First-principles data

crystal; space group; case; theory; result
Ti4AlN3 MAX phase; -; -; r²SCAN+D3(BJ); heat of formation -1.70 eV/atom
RbScTe2; R-3m, rhombohedral; ε_[1-100] = +0.5%, uniaxial; r²SCAN; "lowest optical-branch frequency at the BZ center (negative for an imaginary mode) 67.54 cm-1; average ε_∞ 6.870; isotropically averaged refractive index n(λ → ∞) 2.621"
RhSnS; P2_1/c, monoclinic; point defect As_S; r²SCAN with HSE06 band edges; "(0/−) CTL above the VBM 0.01 eV; (0/−) CTL below the CBM 0.55 eV"
stannite-type CZGeS; -; -; r²SCAN; "r.m.s. amplitude of thermal vibration of S along the c-axis at T = 298 K 0.088 Å; √⟨u_⊥c²⟩ of S at 298 K 0.090 Å"